DFT results

Sr4SiGeO8 (F222) by B3LYP => volume of the unit cell 896.9 Å³, number of formula units Z 4
Li3VS2Se2 (Cmm2) by r2SCAN+D3(BJ)-ATM => volume of the unit cell 422.7 Å³, number of formula units Z 2, volume per atom 26.42 Å³
Ti3MoN5 (C2/m) by r2SCAN => volume of the unit cell (Z = 12) 1110 Å³
monoclinic Sc<sub>6</sub>O<sub>5</sub>F<sub>8</sub> (Cm) by r2SCAN+rVV10 => volume of the unit cell (38 atoms) 615.2 Å³
Cs3Rb4PdP2 (Cmcm) by r2SCAN => volume of the unit cell 2640 Å³, number of formula units Z 4
tetragonal Pt<sub>6</sub>Ir<sub>2</sub>B (I4/mmm) by PBE => volume of the unit cell 264.2 Å³, number of formula units Z 2
hexagonal InHf<sub>4</sub>GeN<sub>2</sub> (P-6m2) by HSE06 => volume of the unit cell (8 atoms) 127.8 Å³, volume per atom 15.97 Å³
TlCdInBr4 (P21/m) by r2SCAN+rVV10 => volume of the unit cell (Z = 2) 468.3 Å³, volume per atom 33.45 Å³